Within r²SCAN+rVV10, orthorhombic BaCuScTe2Se (Cmcm, #63) is found to have a unit cell volume (Z = 4) of 647.5 Å³.